* trigonal CuCoCr2Te6 (space group P3m1, no. 156): r²SCAN+rVV10 unit cell volume 978.4 Å³, number of atoms in the cell 40
* triclinic CsIrF6 (space group P-1, no. 2): r2SCAN cell volume (8 atoms) 141.5 Å³
* monoclinic AgGaSeTe (space group Cm, no. 8): PBEsol volume of the conventional unit cell 176.8 Å³, number of formula units Z 2
* trigonal HfSi3O8 (space group P3m1, no. 156): LDA unit cell volume (12 atoms) 233.9 Å³